Calculated properties

Calculations on triclinic PbV₂(P₂O₇)₂ in P1̄ with r2SCAN+U yield a band gap pressure coefficient of 0.7 meV/GPa, a calculated dE_g/d ln V of -0.05 eV, a logarithmic derivative of the magnetic moment with respect to volume of 0.09 and a B of 70.7 GPa. Calculations on MgNb4Ru5 in P4/mmm with DFT-r2SCAN yield a Fermi-level DOS projected onto Nb 4d orbitals (per eV per Nb atom) of 0.97 and a Fermi-level DOS projected onto Ru 4d orbitals (per eV per Ru atom) of 0.64. With PBEsol+DMFT at 600 K with a fixed double counting, we obtain for tetragonal MgCo₂Si in P4/mmm a relative DMFT spectral weight of the magnetic ions at the poorer gap edge (taken as 0 for no gap or a gap set by a wide band) of 0.00 %. Calculations on monoclinic LiSc₄AgZn₂ in C2/m with DFT-r2SCAN yield a density of states within about 0.4 eV of the Fermi energy of 0.861 states/eV per atom. Calculations on the (010) surface of CdHg4S5 in Cm (8.3 Å film) with HSEsol yield a calculated bandgap of 1.65 eV. Calculations on triclinic C₃₈H₃₂O₄Si₄ in P1̄ with r2SCAN + spin-orbit coupling yield a r²SCAN energy gap with spin-orbit interaction of 2.90 eV. With DFT-HSE06, we obtain for Ag2NaInBr4 in P2/m (on the lattice of K2NaInBr4) (remark: without LO-TO splitting) a highest phonon wavenumber at q = 0 (without LO–TO splitting) of 153 1/cm. With r2SCAN+rVV10, we obtain for monoclinic C₁₈H₆S₃ in P2₁ an E_above_hull of 205 meV/atom, a cohesive energy of 5.87 eV atom⁻¹ and a D_calc of 1.78 g cm⁻³. With r2SCAN+rVV10, we obtain for La2Mn2Se5 in Ima2 an electron occupation of the 5d subshell per lanthanum atom of 1.7, an electron occupation of the 4f subshell per lanthanum atom of 0.2, a centroid of the occupied La 4f PDOS (E_VBM = 0) of -2.28 eV, an electron occupation of the 3d subshell per manganese atom of 5.3, a centroid of the occupied Mn 3d PDOS (E_VBM = 0) of -3.25 eV and an electron occupation of the 4p subshell per selenium atom of 4.8. With r2SCAN+rVV10, we obtain for monoclinic C₁₀H₁₈CuN₂O₈ in P2₁/c an electron m* (∥ b) of 3.9 m_0. With r2SCAN+rVV10, we obtain for monoclinic C₉H₇Br₂NO₂ in Cc an E_above_hull of 347 meV/atom, a cohesive energy of 4.84 eV atom⁻¹ and a D_calc of 2.23 g cm⁻³. Calculations on BaSrCu2O4 in P4/mmm with r2SCAN+U yield an avg. Bader charge (Ba) of 1.53 e, an avg. Bader charge (Sr) of 1.58 e, an avg. Bader charge (Cu) of 0.99 e and an avg. Bader charge (O) of -1.27 e.